DFT results

Q: What does r²SCAN give for ScZrZnGa intermetallic (space group #216)?
A: The Re εr at 633 nm wavelength is -2.0 and the ε2 at 633 nm is 23.

Q: What does r2SCAN+rVV10 give for the WC(10-11)/TiH2(101) interface?
A: The interface separation energy is 3.68 J/m^2, the shortest interatomic distance across the interface is 1.83 Å and the work function of WC minus that of TiH2 is 0.0527 eV.

Q: What does r²SCAN give for copper(II) orthoarsenate (space group #2) (at 600 K)?
A: The 50% thermal conductivity accumulation frequency at 100 nm grain size is 74 1/cm and the 90% thermal conductivity accumulation frequency at 100 nm grain size is 220 1/cm.

Q: What does DFT-LDA give for the Hf3ZrC2N2(010) surface (space group #12) (6.5 Å film)?
A: The WF is 3.26 eV.

Task: estimate the r2SCAN+rVV10 with HSE06 band edges result for the C_{P} defect in Sr2ZnBiP (strontium zinc bismuth phosphide) (space group #11).
Answer: (0/1-) level relative to the valence band maximum 0.16 eV and (0/1-) level's depth below the conduction band minimum 0.68 eV

Q: What does r2SCAN+rVV10 give for the Ge8Se7S(1-12) surface (space group #2) (terminated by 4 Se over Se3S)?
A: The E_surf is 0.37 J/m^2.

Q: What does r2SCAN + SOC give for electrons in NaAlSe2 (space group I4/mcm)?
A: The Seebeck coefficient at 900 K and a carrier concentration of 1e+18 cm⁻³ is -446 μV/K, the Seebeck coefficient at 900 K and a carrier concentration of 1e+19 cm⁻³ is -254 μV/K and the Seebeck coefficient at 900 K and a carrier concentration of 1e+20 cm⁻³ is -108 μV/K.

Task: estimate the r2SCAN shifted to the HSE06 gap result for MgScGaO4 (magnesium scandium gallium oxide) (space group #74).
Answer: photon energy at which the direct absorption coefficient reaches 1 μm⁻¹ 4.84 eV, calculated energy difference ΔE (absorption onset minus band gap) 0.06 eV, photon energy at which the direct absorption coefficient reaches 10 μm⁻¹ 6.58 eV, α at 589 nm (direct transitions only) 0.00 per μm and ideal solar cell efficiency η (thickness L = 0.5 μm, direct absorption) 0.0 %

Task: estimate the r²SCAN result for TiIn3 (space group I4/mmm).
Answer: mass per unit volume 7.75 g/cm³, energy above the lowest-energy combination of other phases 91 meV per atom, cohesive energy 3.10 eV atom⁻¹ and electronic density of states at the Fermi level N(EF) 0.45 per eV per atom

Q: What does r²SCAN give for Zr2Ag3 intermetallic (space group #129)?
A: The largest atomic magnetic moment is 0.32 μ_B, the magnetisation μ0M is 0.00 T, the abs(P(EF)) is 0.00 % and the energetic preference for ferromagnetism over the lowest-lying alternative ordering is -4 meV per magnetic atom.

Task: estimate the r2SCAN+rVV10 result for 6R-TaS2 (space group R3m).
Answer: magnetisation μ0M 0.049 T and spin polarization of the density of states at the Fermi level -33 %

Task: estimate the r2SCAN+rVV10 result for KRuP (potassium ruthenium phosphide) (space group #129).
Answer: worst-axis ρ0λ 51.4 ×10⁻¹⁶ Ω m²

Q: What does r²SCAN give for Zn2GeSiN4 (space group #82)?
A: The effective mass of electrons is 0.27 m₀.

Task: estimate the r2SCAN with HSE06 band edges result for the P_{S} defect in Y4N2S3 (space group #58) (site 4g at 0.3 0.8 0, in the growth that favours it most).
Answer: formation energy with the Fermi level at midgap 1.46 eV

Q: What does GGA-PBEsol give for Cr2AlB (space group P63/mmc) (+0.8% uniaxial strain along [11-20])?
A: The minimum optical phonon frequency ω_min at the Γ point (imaginary modes negative) is 114.8 1/cm.

Task: estimate the r²SCAN result for the (010) face of Ba3CaSi2 (barium calcium silicide) (space group #72) (terminated by Ba over Si).
Answer: scalar surface stress ½ Tr f (positive if tensile) 0.7 N/m

Q: What does r²SCAN give for ZrTa2B4 (zirconium tantalum boride) (space group #71)?
A: The C11 is 574 GPa, the C12 is 168 GPa, the C13 is 106 GPa, the C22 is 494 GPa, the C23 is 150 GPa and the C33 is 592 GPa.

Task: estimate the r2SCAN+rVV10 result for AgTi2Te4 (silver titanium telluride) (space group #2).
Answer: abs(m_spin) on Ti (SOC) 0.53 μ_B

Q: What does r2SCAN with HSE06 band edges give for the O_{i} defect in zircon-type scandium orthoarsenate (space group #141) (in the growth that favours it most) (remark: further charges may be stable)?
A: The ΔEf(q = -2) with the Fermi energy at the VBM is 9.32 eV.

Q: What does HSE give for K3Cu2FeCl9 (potassium copper iron chloride) (space group #164)?
A: The calculated band-gap energy is 0.00 eV.

Q: What does r²SCAN give for SrAu2InAl intermetallic (space group #119)?
A: The density of electronic states at εF is 0.50 per eV per atom.

Task: estimate the r2SCAN+DMFT at 600 K with a fixed double counting, paramagnetic, from the conductivity under 0.5 eV result for D03 FeCo3.
Answer: ħω_p (DMFT, σ(ω) integrated from 0 to 0.5 eV) 5.72 eV

Q: What does r²SCAN give for AuBe12 intermetallic (space group #139)?
A: The volume per atom is 8.8 Å³/atom.

Q: What does r2SCAN shifted to the HSE06 gap give for CaCdAsH (space group #166)?
A: The refractive index at 589 nm (E ⊥ c) is 3.55 and the nc(589 nm) is 3.00.